First-principles data

compound & symmetry & theory & result \\
\hline
CsTmZnS$_{3}$ & Cmcm, #63 & r2SCAN+rVV10 & mean Bader basin volume (Cs) 36.1 Å³; mean Bader basin volume (Tm) 14.1 Å³; mean Bader basin volume (Zn) 12.7 Å³; mean Bader basin volume (S) 31.1 Å³ \\
pyrite-type CuS$_{2}$ (110)/orthorhombic Sr$_{2}$SnS$_{4}$ (010) interface & - & r2SCAN+rVV10 & shortest distance across 2.23 Å; interface dipole 1.10 eV \\